First-principles data

compound; space group; case; functional; remark; result
Pb3SnTe4; Pm-3m; -; r²SCAN+rVV10; -; bulk modulus 45 GPa
ZnCl2·3H2O; P-1; -; r²SCAN+rVV10; -; "energy above hull 0.0 meV/atom; cohesive energy 3.40 eV/atom; density 2.24 g/cm³"
Bi2Cu2O2TeS; P4mm; -; r²SCAN with spin–orbit coupling; The undoped crystal's own electrons and holes change the coefficient by 10 μV/K or more up to 10²⁰ per cm³ at 300 K, up to 10²⁰ at 600 K and up to 10²¹ at 900 K, and the second set's often at heavier doping and lower temperature too. Those values hang on the gap, and on giving electrons and holes the same relaxation time. r2SCAN usually makes a gap too narrow. HSE06 gives these bands a gap of 0.27 eV; "undoped Seebeck coefficient with scattering by density of states (300 K) -116 μV/K; undoped Seebeck coefficient with scattering by density of states (600 K) -107 μV/K; undoped Seebeck coefficient with scattering by density of states (900 K) -86 μV/K"
Pb2CdS2Se; P3m1; -; DFT (LDA); -; volume 23.9 Å³/atom
YTiSi; P4/nmm; -; DFT-r2SCAN; -; states at the Fermi level 0.40 per eV per atom
Fe7Ir; P4/mmm; -; DFT-r2SCAN; -; "states at the Fermi level per eV per atom of its element (Fe 3d) 0.59; states at the Fermi level per eV per atom of its element (Ir 5d) 0.40"
Zn2GaO2N; Cmc21; -; DFT-r2SCAN; -; energy of formation -1.31 eV/atom
BaYAgTe2S; Cmcm; -; r²SCAN+rVV10; -; mean electron mass 0.50 m_e
BaZrTe3; Pnma; temperature: 300, grain: 20; Boltzmann equation in PET-OMAD, on a structure that the potential relaxed and DFT didn't; -; "mean lattice thermal conductivity at 300 K by the Boltzmann equation in a learned potential 0.94 W/(m K); lattice thermal conductivity in its best direction at 300 K by the Boltzmann equation in a learned potential 1.22 W/(m K); lattice thermal conductivity in its worst direction at 300 K by the Boltzmann equation in a learned potential 0.72 W/(m K); ratio of the best direction's lattice thermal conductivity to the worst's at 300 K by the Boltzmann equation in a learned potential 1.71; mean lattice thermal conductivity with one isotope of each element at 300 K by the Boltzmann equation in a learned potential 0.95 W/(m K); mean width of the phonons, as a share of their frequency, at 300 K by the Boltzmann equation in a learned potential 5.22 %"
ZrTeS; P3m1; -; DFT-HSE06; -; "calculated least direct gap 0.85 eV; calculated band gap with spin-orbit coupling 0.00 eV"
RhPt2ZnO6; Cmmm; Au_Pt, 1 in 6; DFT-PBEsol; doubtful: the k-mesh, or the interpolation on it, may be too coarse; "net spin moment of the cell 0.115 μB; largest spin moment on one atom 0.032 μB"
Ra2Cu2ThSe5; C2/m; -; r²SCAN+rVV10; -; "field gradient Vzz (Th) -16.8 ×10²¹ V/m²; field gradient's asymmetry (Th) 0.96; quadrupole coupling size (Th) 1261 MHz; highest NQR line (Th) 335 MHz"